Simulation summary

When F on O's site in RbAlSiO4 (Pna21) (site 4a at 0.01 0.41 0.52) is calculated with r²SCAN with HSE06 band edges, the emission FWHM at 300 K for hole capture in charge state 0 is 1.11 eV.

When a Bi-on-Mg antisite in BiMg$_2$O$_2$(PO$_4$) (Pnma, no. 62) (4c site (0.41, 0.25, 0.8)) is calculated with r²SCAN with HSE06 band edges (remark: further charges may be stable), the emission FWHM at 300 K for hole capture in charge state -1 is 0.61 eV.

We ran r²SCAN with HSE06 band edges on Sr vacancy in Sr2CaWO6 (P21/c) and found that its photoluminescence linewidth at 300 K for recombination of a conduction-band electron with the defect in charge state -1 is 0.79 eV.

We ran r²SCAN+rVV10 with HSE06 band edges on Sn on As's site in SbAsSe3 (Pnma) (remark: further charges may be stable) and found that its emission FWHM at 300 K for hole capture in charge state -1 is 0.24 eV.

We ran r²SCAN+rVV10 with HSE06 band edges on F on S's site in stibnite Sb2S3 (Pnma) (site 4c at 0.38 0.25 0.56) (remark: further charges may be stable) and found that its emission FWHM at 300 K for hole capture in charge state -1 is 0.47 eV.

When a Mg interstitial in Mg$_6$ZrO$_8$ (Fm-3m, no. 225) is calculated with r²SCAN with HSE06 band edges (remark: further charges may be stable; The perfect crystal gains by a distortion that a defect or a carrier set off in another calculation, so it is probably unstable at 0 K, and these numbers are for the undistorted form), the emission FWHM at 300 K for hole capture in charge state +1 is 0.74 eV.

We ran r²SCAN with HSE06 band edges on a missing O atom in In$_3$GaO$_6$ (R-3, no. 148) (site (0.02, 0.2, 0.4), multiplicity 18, Wyckoff letter f) (remark: further charges may be stable) and found that its emission FWHM at 300 K for hole capture in charge state +1 is 0.51 eV.

When Re on W's site in WMoS4 (Cmm2) is calculated with r²SCAN+rVV10 with HSE06 band edges (remark: further charges may be stable), the emission FWHM at 300 K for hole capture in charge state -1 is 0.23 eV.